DFT results

r²SCAN run on CdMg7Ag24F48 (space group P-1, triclinic) (remark: the magnetic order is undecided) finished: total magnetic moment per formula unit = 8.0 μB
RPBE run on Ti3GeC2 (space group P63/mmc) finished: magnetic moment per formula unit = 0.00 μB
r²SCAN run on Ga6FeMo (space group Pmn21, orthorhombic) finished: total magnetic moment = 0.00 μB per formula unit
r2SCAN+rVV10 run on CuTbTe2 (space group P3m1, trigonal) (remark: 4f moments left out) finished: magnetic moment per formula unit = 0.00 μB